ZrSnS4 (P2_1/m) / MACE-MPA-0+D3(BJ) (machine-learned potential) / unit-cell volume: 268.6 Å³ / number of formula units Z: 2
Al3P2As (Imm2) / DFT-PBEsol / unit-cell volume (Z = 2): 255.0 Å³
KPd2As2 (I4/mmm) / r2SCAN+rVV10 / unit-cell volume: 399.6 Å³ / number of atoms in the cell: 20 / volume per atom: 19.98 Å³
GaScO3 (P3m1) / PBE+D3(BJ) / unit-cell volume (Z = 1): 59.30 Å³